Computed values

intermetallic Ba3Mg3CdAu4 (Cm, No. 8) by r²SCAN → volume of the unit cell 601.2 Å³, number of formula units Z 2, volume per atom 27.33 Å³
GeO2 (P6322, No. 182) by SevenNet-0 (machine-learned potential) → volume of the unit cell (12 atoms) 217.5 Å³
wurtzite MgTe by GGA-PBE → volume of the unit cell 137.8 Å³, number of atoms in the cell 4
AlB2N3 (I-4m2, No. 119) by r²SCAN → volume of the unit cell (12 atoms) 87.49 Å³
TiNb5Al2C4 (titanium niobium aluminum carbide) (P3m1, No. 156) by PET-OMAD-S (machine-learned potential) → volume of the unit cell 157.9 Å³, number of formula units Z 1
CaC2-type LuC2 (I4/mmm) by B3LYP → volume of the unit cell (Z = 2) 79.86 Å³, volume per atom 13.31 Å³
TiNbSi4 (F222) by GGA-PBEsol → volume of the unit cell 338.3 Å³, number of atoms in the cell 24, volume per atom 14.09 Å³
CuZr4Se8 (copper zirconium selenide) (F-43m, No. 216) by GGA-PBE → volume of the unit cell 1297 Å³, number of atoms in the cell 52
intermetallic Sc6RuIr4 (Immm, No. 71) by BEEF-vdW → volume of the unit cell 399.5 Å³, number of formula units Z 2
Ti2SnO6 (titanium tin oxide) (C2/m, No. 12) by r²SCAN → volume of the unit cell (Z = 2) 210.4 Å³
TlCu12Al11Te12S12 (P1, No. 1) by B3LYP → volume of the unit cell (Z = 1) 1172 Å³
intermetallic Ca2AgIn (Fm-3m, No. 225) by rev-vdW-DF2 → volume of the unit cell (Z = 4) 421.5 Å³, volume per atom 26.34 Å³